- RhPt<sub>2</sub>Au in P4/mmm, tetragonal: r²SCAN energy above hull 35 meV/atom, cohesive energy 5.04 eV/atom, states at Fermi level 0.78 per eV per atom, unenhanced Sommerfeld coefficient 7.32 mJ/(mol K²), density 18.41 g/cm³, formation energy with spin-orbit coupling 0.012 eV/atom
- Ta<sub>8</sub>CoSi<sub>3</sub> in P422, tetragonal: PBEsol+DMFT electronic heat capacity coefficient γ 26.64 mJ/(mol K²)
- Sr<sub>4</sub>Au<sub>5</sub>Ge<sub>3</sub> in Cm, monoclinic: r²SCAN energy above hull 5 meV/atom, cohesive energy 3.75 eV/atom, states at Fermi level 0.27 per eV per atom, unenhanced Sommerfeld coefficient 7.7 mJ/(mol K²), density 9.01 g/cm³, formation energy with spin-orbit coupling -0.763 eV/atom
- amorphous Hf36Zr28Y20Sc16 oxide: r2SCAN+rVV10 (remark: a learned potential made the glass) vibrational entropy at 300 K 2.38 k_B per atom, zero-point energy 66.2 meV/atom
- YNi2Ga3 in P6/mmm: r²SCAN energy above hull 6 meV/atom, cohesive energy 4.26 eV/atom, states at Fermi level 0.43 per eV per atom, unenhanced Sommerfeld coefficient 6.00 mJ/(mol K²), density 7.48 g/cm³
- RbRhNp2S4 in Cmcm: r²SCAN energy above hull 68 meV/atom, cohesive energy 5.01 eV/atom, states at Fermi level 0.38 per eV per atom, unenhanced Sommerfeld coefficient 7.20 mJ/(mol K²), density 6.83 g/cm³, formation energy with spin-orbit coupling -1.633 eV/atom
- Ba2SnTaO6 in I4/m: r²SCAN energy above hull 136 meV/atom, cohesive energy 6.01 eV/atom, states at Fermi level 0.21 per eV per atom, unenhanced Sommerfeld coefficient 4.9 mJ/(mol K²), density 7.46 g/cm³, formation energy with spin-orbit coupling -2.773 eV/atom
- Sc4ZrN5 in Immm: r²SCAN energy above hull 4 meV/atom, cohesive energy 6.74 eV/atom, states at Fermi level 0.14 per eV per atom, unenhanced Sommerfeld coefficient 3.3 mJ/(mol K²), density 4.93 g/cm³
- VPd<sub>6</sub>In in P4/mmm, tetragonal: r²SCAN energy above hull 0.0 meV/atom, cohesive energy 4.36 eV/atom, states at Fermi level 0.57 per eV per atom, unenhanced Sommerfeld coefficient 10.80 mJ/(mol K²), density 10.95 g/cm³
- Th<sub>2</sub>Ni<sub>3</sub>ZnSi<sub>4</sub> in P-4m2, tetragonal: r²SCAN energy above hull 0.0 meV/atom, cohesive energy 5.39 eV/atom, states at Fermi level 0.29 per eV per atom, unenhanced Sommerfeld coefficient 6.8 mJ/(mol K²), density 8.46 g/cm³, formation energy with spin-orbit coupling -0.792 eV/atom
- Na<sub>2</sub>BaSiO<sub>4</sub> in I-42m, tetragonal: a learned potential, harmonic, at constant volume, without any electrons' part, on a structure that the potential relaxed and DFT didn't harmonic heat capacity at 298 K by a learned potential 151.2 J/(mol K)
- LuTaN<sub>2</sub> in P6<sub>3</sub>/mmc, hexagonal: r2SCAN, harmonic ratio of the lowest phonon gap's upper edge to its lower by r2SCAN (1 if there is no gap) 2.19, zero-point energy by r2SCAN 66.7 meV per atom, vibrational entropy at 298 K by r2SCAN 79.6 J/(mol K)
- Y2FeIr3 in R-3m: r²SCAN energy above hull 0.0 meV/atom, cohesive energy 6.49 eV/atom, states at Fermi level 0.49 per eV per atom, unenhanced Sommerfeld coefficient 6.96 mJ/(mol K²), density 12.81 g/cm³, formation energy with spin-orbit coupling -0.773 eV/atom
- MgAu<sub>6</sub>Ge in P4/mmm, tetragonal: r²SCAN energy above hull 102 meV/atom, cohesive energy 3.37 eV/atom, states at Fermi level 0.33 per eV per atom, unenhanced Sommerfeld coefficient 6.24 mJ/(mol K²), density 15.1 g/cm³, formation energy with spin-orbit coupling -0.107 eV/atom
- FeRh<sub>2</sub>Ir in I4/mmm, tetragonal: r²SCAN energy above hull 20 meV/atom, cohesive energy 5.78 eV/atom, states at Fermi level 0.55 per eV per atom, unenhanced Sommerfeld coefficient 5.20 mJ/(mol K²), density 13.92 g/cm³, formation energy with spin-orbit coupling -0.116 eV/atom
- Li<sub>2</sub>NiO<sub>3</sub> in C2/m, monoclinic: r2SCAN+U vibrational entropy (50 K) 1.2 J/(mol K), vibrational entropy (100 K) 9.0 J/(mol K), vibrational entropy (200 K) 40.8 J/(mol K), vibrational entropy (298 K) 76.8 J/(mol K), vibrational entropy (600 K) 162.6 J/(mol K), vibrational entropy (1000 K) 234.6 J/(mol K)